Calculations on monoclinic Ni4AlSi (C2/m, monoclinic) with DFT (r2SCAN) yield a convex hull distance ΔE_hull of 89 meV atom⁻¹, an E_coh of 4.92 eV per atom, a density of states at the Fermi energy of 0.56 per eV per atom, a band-structure Sommerfeld coefficient γ_band of 7.86 mJ/(mol K²) and a crystal density of 7.34 g/cm³.
Calculations on tetragonal Y2PdZn (P4/mmm, tetragonal) with DFT (r2SCAN) yield a convex hull distance ΔE_hull of 19 meV atom⁻¹, an E_coh of 4.09 eV per atom, a density of states at the Fermi energy of 0.61 per eV per atom, a band-structure Sommerfeld coefficient γ_band of 5.80 mJ/(mol K²) and a crystal density of 6.62 g/cm³.
Calculations on tetragonal Sr2CuAu4Al3 (P-4m2, tetragonal) with DFT (r2SCAN) yield a convex hull distance ΔE_hull of 63 meV atom⁻¹, an E_coh of 3.80 eV per atom, a density of states at the Fermi energy of 0.47 per eV per atom, a band-structure Sommerfeld coefficient γ_band of 11.2 mJ/(mol K²), a crystal density of 8.74 g/cm³ and a formation energy with SOC of -0.623 eV per atom.
Calculations on tetragonal ScAuIn2 (I4/mmm, tetragonal) with DFT (r2SCAN) yield a convex hull distance ΔE_hull of 41 meV atom⁻¹, an E_coh of 3.60 eV per atom, a density of states at the Fermi energy of 0.33 per eV per atom, a band-structure Sommerfeld coefficient γ_band of 3.08 mJ/(mol K²), a crystal density of 9.32 g/cm³ and a formation energy with SOC of -0.545 eV per atom.
With DFT (r2SCAN), we obtain for rhombohedral Cs2CaZn3F12 (R-3m, rhombohedral) a convex hull distance ΔE_hull of 24 meV atom⁻¹, an E_coh of 3.74 eV per atom, a density of states at the Fermi energy of 0.27 per eV per atom, a band-structure Sommerfeld coefficient γ_band of 11.7 mJ/(mol K²) and a crystal density of 4.18 g/cm³.
Calculations on monoclinic LiPu2Cl6 (P21/c, monoclinic) with r²SCAN+rVV10 yield a convex hull distance ΔE_hull of 13 meV atom⁻¹, an E_coh of 4.29 eV per atom, a density of states at the Fermi energy of 0.96 per eV per atom, a band-structure Sommerfeld coefficient γ_band of 20.25 mJ/(mol K²), a crystal density of 5.70 g/cm³ and a formation energy with SOC of -2.356 eV per atom.
With DFT (r2SCAN), we obtain for orthorhombic La3P2O (Pnma, orthorhombic) a convex hull distance ΔE_hull of 53 meV atom⁻¹, an E_coh of 5.76 eV per atom, a density of states at the Fermi energy of 0.76 per eV per atom, a band-structure Sommerfeld coefficient γ_band of 10.74 mJ/(mol K²) and a crystal density of 5.48 g/cm³.
With DFT (r2SCAN), we obtain for Sc3Pt2Ag3 (P-62m) a convex hull distance ΔE_hull of 26 meV atom⁻¹, an E_coh of 4.75 eV per atom, a density of states at the Fermi energy of 0.77 per eV per atom, a band-structure Sommerfeld coefficient γ_band of 14.48 mJ/(mol K²), a crystal density of 9.34 g/cm³ and a formation energy with SOC of -0.736 eV per atom.
Calculations on trigonal Mg3Cu2Zn2P4 (P-3m1, trigonal) with DFT (r2SCAN) yield a convex hull distance ΔE_hull of 27 meV atom⁻¹, an E_coh of 3.15 eV per atom, a density of states at the Fermi energy of 0.04 per eV per atom, a band-structure Sommerfeld coefficient γ_band of 1.1 mJ/(mol K²) and a crystal density of 4.22 g/cm³.
Calculations on tetragonal Sc3RhAl2 (P4/mmm, tetragonal) with DFT (r2SCAN) yield a convex hull distance ΔE_hull of 28 meV atom⁻¹, an E_coh of 4.79 eV per atom, a density of states at the Fermi energy of 0.42 per eV per atom, a band-structure Sommerfeld coefficient γ_band of 6.00 mJ/(mol K²) and a crystal density of 4.40 g/cm³.
Calculations on cubic GeP2 (Pa-3, cubic) with DFT (r2SCAN) yield a convex hull distance ΔE_hull of 94 meV atom⁻¹, an E_coh of 3.47 eV per atom, a density of states at the Fermi energy of 0.22 per eV per atom, a band-structure Sommerfeld coefficient γ_band of 1.53 mJ/(mol K²) and a crystal density of 4.21 g/cm³.
Calculations on orthorhombic Li2GaGeS4 (Pmn21, orthorhombic) with DFT (r2SCAN) yield a convex hull distance ΔE_hull of 96 meV atom⁻¹, an E_coh of 3.64 eV per atom, a density of states at the Fermi energy of 0.13 per eV per atom, a band-structure Sommerfeld coefficient γ_band of 2.48 mJ/(mol K²) and a crystal density of 2.85 g/cm³.
With r²SCAN+rVV10, we obtain for trigonal Cs3PdAu2Br9 (P-3m1, trigonal) a convex hull distance ΔE_hull of 22 meV atom⁻¹, an E_coh of 2.89 eV per atom, a density of states at the Fermi energy of 0.22 per eV per atom, a band-structure Sommerfeld coefficient γ_band of 7.7 mJ/(mol K²), a crystal density of 5.95 g/cm³ and a formation energy with SOC of -1.031 eV per atom.
With DFT (r2SCAN), we obtain for SrScGa2Al2 (P-3m1) a convex hull distance ΔE_hull of 101 meV atom⁻¹, an E_coh of 3.58 eV per atom, a density of states at the Fermi energy of 0.52 per eV per atom, a band-structure Sommerfeld coefficient γ_band of 7.32 mJ/(mol K²) and a crystal density of 4.14 g/cm³.
Calculations on tetragonal La3Rh2(CN)2N (I4/mmm, tetragonal) with DFT (r2SCAN) yield a convex hull distance ΔE_hull of 27 meV atom⁻¹, an E_coh of 6.13 eV per atom, a density of states at the Fermi energy of 0.23 per eV per atom, a band-structure Sommerfeld coefficient γ_band of 5.3 mJ/(mol K²) and a crystal density of 7.85 g/cm³.
With DFT (r2SCAN), we obtain for tetragonal Zr4NbZn5 (P4/mmm, tetragonal) a convex hull distance ΔE_hull of 70 meV atom⁻¹, an E_coh of 3.90 eV per atom, a density of states at the Fermi energy of 0.28 per eV per atom, a band-structure Sommerfeld coefficient γ_band of 6.6 mJ/(mol K²) and a crystal density of 7.29 g/cm³.
As measured, AgCd2GaSe4 (orthorhombic wurtzite superstructure) has a density of 5.763 g/cm³ (calculated from lattice parameters). Calculations on monoclinic AgCd2GaSe4 (Pm, monoclinic) with r²SCAN+rVV10 yield a convex hull distance ΔE_hull of 80 meV atom⁻¹, an E_coh of 3.00 eV per atom, a density of states at the Fermi energy of 0.06 per eV per atom, a band-structure Sommerfeld coefficient γ_band of 1.04 mJ/(mol K²) and a crystal density of 5.57 g/cm³.
Calculations on V4Si2CN (P-3m1) with DFT (r2SCAN) yield a convex hull distance ΔE_hull of 121 meV atom⁻¹, an E_coh of 5.76 eV per atom, a density of states at the Fermi energy of 0.66 per eV per atom, a band-structure Sommerfeld coefficient γ_band of 12.40 mJ/(mol K²) and a crystal density of 5.34 g/cm³.
With DFT (r2SCAN), we obtain for monoclinic MnPt8Cu2 (C2/m, monoclinic) a convex hull distance ΔE_hull of 38 meV atom⁻¹, an E_coh of 5.38 eV per atom, a density of states at the Fermi energy of 0.80 per eV per atom, a band-structure Sommerfeld coefficient γ_band of 20.7 mJ/(mol K²), a crystal density of 18.05 g/cm³ and a formation energy with SOC of -0.229 eV per atom.
Calculations on tetragonal LaNiAgGe2 (I-4m2, tetragonal) with DFT (r2SCAN) yield a convex hull distance ΔE_hull of 125 meV atom⁻¹, an E_coh of 4.37 eV per atom, a density of states at the Fermi energy of 0.43 per eV per atom, a band-structure Sommerfeld coefficient γ_band of 5.05 mJ/(mol K²) and a crystal density of 7.84 g/cm³.
With DFT (r2SCAN), we obtain for monoclinic FeIr2Pt (C2/m, monoclinic) a convex hull distance ΔE_hull of 73 meV atom⁻¹, an E_coh of 6.26 eV per atom, a density of states at the Fermi energy of 0.78 per eV per atom, a band-structure Sommerfeld coefficient γ_band of 7.32 mJ/(mol K²), a crystal density of 18.77 g/cm³ and a formation energy with SOC of -0.107 eV per atom.
Calculations on orthorhombic Ca6CuIn5 (Cmmm, orthorhombic) with DFT (r2SCAN) yield a convex hull distance ΔE_hull of 47 meV atom⁻¹, an E_coh of 2.83 eV per atom, a density of states at the Fermi energy of 0.53 per eV per atom, a band-structure Sommerfeld coefficient γ_band of 14.9 mJ/(mol K²) and a crystal density of 4.44 g/cm³.
With r²SCAN+rVV10, we obtain for monoclinic AgTeCl (C2/m, monoclinic) a convex hull distance ΔE_hull of 110 meV atom⁻¹, an E_coh of 2.67 eV per atom, a density of states at the Fermi energy of 0.34 per eV per atom, a band-structure Sommerfeld coefficient γ_band of 2.40 mJ/(mol K²), a crystal density of 5.21 g/cm³ and a formation energy with SOC of -0.342 eV per atom.
With r²SCAN+rVV10, we obtain for monoclinic PtTe2Se2 (C2/m, monoclinic) a convex hull distance ΔE_hull of 105 meV atom⁻¹, an E_coh of 3.47 eV per atom, a density of states at the Fermi energy of 0.22 per eV per atom, a band-structure Sommerfeld coefficient γ_band of 2.60 mJ/(mol K²), a crystal density of 7.31 g/cm³ and a formation energy with SOC of -0.152 eV per atom.